Simulation summary

* Mg3CdO4 (C2/m): r2SCAN conventional cell volume (16 atoms) 165.0 Å³
* CrLa$_{2}$O$_{6}$ (C2/c): SevenNet-l3i5 (machine-learned potential) conventional cell volume 522.6 Å³, number of formula units Z 4
* C$_{3}$TaVW (P3m1): PBEsol conventional cell volume (6 atoms) 60.03 Å³
* MgO$_{3}$Si (C2/m): PBEsol conventional cell volume 183.2 Å³, number of formula units Z 4
* O$_{12}$SrTi$_{4}$V$_{3}$ (C2/m): r2SCAN+U conventional cell volume 472.0 Å³, number of atoms in the cell 40
* Ba$_{2}$O$_{3}$Zn (Immm): rigid-ion Morse (force field) conventional cell volume (Z = 2) 209.4 Å³
* B3As2N (Cmc21): r2SCAN conventional cell volume 256.6 Å³, number of atoms in the cell 24, volume per atom 10.69 Å³
* CsCd2 (Pmmn): LDA conventional cell volume 630.4 Å³, number of formula units Z 6
* B$_{2}$Bi$_{7}$Ga$_{2}$In$_{3}$ (R3m): PBEsol conventional cell volume (hexagonal axes, Z = 3) 1299 Å³
* CaZn2Ga3 (P6/mmm): HSE12+SOC conventional cell volume (Z = 1) 115.9 Å³
* Ge$_{5}$HfN$_{8}$ (I$\bar{4}$): r2SCAN+D3(BJ) conventional cell volume 332.0 Å³, number of atoms in the cell 28
* BaGa$_{4}$Se$_{7}$ (Pc): B3LYP conventional cell volume (Z = 2) 698.2 Å³